Calculated properties

Q: What does HSE06 hybrid DFT give for the lutetium gallium oxide LuGaO3 (space group R3c)?
A: The calculated electronic band gap is 5.30 eV.

Task: estimate the DFT (PBE) result for MAX-phase Nb2CGa.
Answer: calculated electronic band gap 0.00 eV

Task: estimate the r2SCAN meta-GGA result for Hf2Ta3C3N2 (space group I4/mmm).
Answer: heat of formation -1.16 eV/atom

Task: estimate the r2SCAN+rVV10 result for the rubidium thallium sulfide RbTl5S3 (space group Cm).
Answer: calculated density 7.31 g/cm3 and cohesive energy Ec 2.99 eV/atom

Task: estimate the r2SCAN meta-GGA result for YBS3 (space group P21/c).
Answer: heat of formation -1.43 eV/atom

Task: estimate the r2SCAN meta-GGA result for UMnSbN (space group P4/nmm).
Answer: heat of formation -0.98 eV/atom

Q: What does PET-OMAD-S (machine-learned potential) give for Ga4As3Sb (space group I-42m)?
A: The heat of formation is -0.25 eV/atom.

Q: What does r2SCAN meta-GGA give for the iridium antimonide IrSb (space group P63/mmc)?
A: The heat of formation is -0.23 eV/atom.

Q: What does r2SCAN+rVV10 give for the vanadium ruthenium beryllium phosphide V2RuBeP2 (space group P-4m2)?
A: The calculated density is 6.43 g/cm3, the cohesive energy Ec is 5.30 eV/atom and the Fermi-level density of states is 0.48 per eV per atom.

Task: estimate the HSE06 hybrid DFT result for SrZnSi2N4 (space group P21).
Answer: calculated direct gap Eg^dir 3.48 eV

Q: What does DFT (PBEsol) give for Ag (space group Fm-3m) (under biaxial strain of +1.5% in the (001) plane)?
A: The density of states within about 0.2 eV of the Fermi energy is 0.265 states/eV per atom, the mean carrier speed at the Fermi energy is 14.15 10⁵ m/s, the unscreened plasma energy averaged over polarisation directions is 9.156 eV, the intraband plasma frequency ωp (E ∥ ab) is 9.161 eV, the Drude plasma energy ħω_p along the c axis is 9.148 eV and the product of resistivity and electron mean free path, averaged over directions is 8.399 10⁻¹⁶ Ω m².
As measured, unstrained Ag (Fm-3m) has a plasma energy of 9.12 eV (Drude model), a plasma energy of 9.01 eV and a plasma energy of 9.2 eV (Drude fit with constant interband permittivity).

Task: estimate the r2SCAN, for the best-conducting or the mean polarisation result for SrCaGa2Si2 (space group P-6m2) (remark: above a zero of ε1 at 1.08 eV that is too damped to count).
Answer: lowest plasmon excitation energy (polarization-averaged or polarized along the best-conducting direction) 13.34 eV